DFT results

## Ti-Rh-Ir-In compound Ti3RhIrIn3 (space group P-6)
r²SCAN results
energy above hull (E_hull): 0.0 meV atom⁻¹
E_coh per atom: 4.81 eV per atom
total density of states (TDOS) at EF: 0.33 per eV per atom
bare linear specific-heat coefficient γb: 6.24 mJ/(mol K²)
mass density: 9.23 g cm⁻³
ΔHf (incl. SOC): -0.587 eV per atom

## VZn5 (space group Cmmm)
r²SCAN results
energy above hull (E_hull): 24 meV atom⁻¹
E_coh per atom: 2.05 eV per atom
total density of states (TDOS) at EF: 0.31 per eV per atom
bare linear specific-heat coefficient γb: 4.32 mJ/(mol K²)
mass density: 7.45 g cm⁻³

## YPt6Cu (space group P4/mmm)
r²SCAN results
energy above hull (E_hull): 35 meV atom⁻¹
E_coh per atom: 5.83 eV per atom
total density of states (TDOS) at EF: 0.97 per eV per atom
bare linear specific-heat coefficient γb: 18.32 mJ/(mol K²)
mass density: 17.32 g cm⁻³
ΔHf (incl. SOC): -0.534 eV per atom

## Sr-Pt-Zn-Al compound Sr2PtZn3Al4 (space group P-4m2)
r²SCAN results
energy above hull (E_hull): 84 meV atom⁻¹
E_coh per atom: 3.27 eV per atom
total density of states (TDOS) at EF: 0.43 per eV per atom
bare linear specific-heat coefficient γb: 10.2 mJ/(mol K²)
mass density: 5.49 g cm⁻³
ΔHf (incl. SOC): -0.458 eV per atom

## Fe-Pt-Cu compound FePtCu2 (space group I4/mmm)
r²SCAN results
energy above hull (E_hull): 54 meV atom⁻¹
E_coh per atom: 4.66 eV per atom
total density of states (TDOS) at EF: 0.34 per eV per atom
bare linear specific-heat coefficient γb: 3.24 mJ/(mol K²)
mass density: 12.26 g cm⁻³
ΔHf (incl. SOC): -0.115 eV per atom

## Ba-Sr-Ca compound Ba3Sr8Ca3 (space group C2/m)
r²SCAN results
energy above hull (E_hull): 60 meV atom⁻¹
E_coh per atom: 1.86 eV per atom
total density of states (TDOS) at EF: 0.87 per eV per atom
bare linear specific-heat coefficient γb: 28.7 mJ/(mol K²)
mass density: 2.59 g cm⁻³

## ScCoPdSn (space group F-43m)
r²SCAN results
energy above hull (E_hull): 53 meV atom⁻¹
E_coh per atom: 4.64 eV per atom
total density of states (TDOS) at EF: 0.39 per eV per atom
bare linear specific-heat coefficient γb: 3.64 mJ/(mol K²)
mass density: 8.24 g cm⁻³
ΔHf (incl. SOC): -0.604 eV per atom

## Ni-Cu-Zn compound Ni2Cu3Zn3 (space group Pmmm)
r²SCAN results
energy above hull (E_hull): 23 meV atom⁻¹
E_coh per atom: 3.32 eV per atom
total density of states (TDOS) at EF: 0.40 per eV per atom
bare linear specific-heat coefficient γb: 7.52 mJ/(mol K²)
mass density: 8.91 g cm⁻³

## strontium niobium oxide SrNb5O13 (space group Pbcm)
r²SCAN results
energy above hull (E_hull): 22 meV atom⁻¹
E_coh per atom: 6.70 eV per atom
total density of states (TDOS) at EF: 0.11 per eV per atom
bare linear specific-heat coefficient γb: 4.9 mJ/(mol K²)
mass density: 5.06 g cm⁻³

## strontium gold germanide Sr3Au4Ge4 (space group Immm)
r²SCAN results
energy above hull (E_hull): 41 meV atom⁻¹
E_coh per atom: 3.75 eV per atom
total density of states (TDOS) at EF: 0.48 per eV per atom
bare linear specific-heat coefficient γb: 12.5 mJ/(mol K²)
mass density: 8.50 g cm⁻³
ΔHf (incl. SOC): -0.626 eV per atom

## strontium neptunium fluoride SrNp2F11 (space group Ibam)
r2SCAN+U results
energy above hull (E_hull): 57 meV atom⁻¹
total density of states (TDOS) at EF: 0.41 per eV per atom
bare linear specific-heat coefficient γb: 13.7 mJ/(mol K²)
mass density: 5.05 g cm⁻³
D(EF) with spin-orbit interaction: 0.41 per eV per atom

## CaRh3GeSi (space group P-6m2)
r²SCAN results
energy above hull (E_hull): 27 meV atom⁻¹
E_coh per atom: 5.35 eV per atom
total density of states (TDOS) at EF: 0.30 per eV per atom
bare linear specific-heat coefficient γb: 4.26 mJ/(mol K²)
mass density: 7.50 g cm⁻³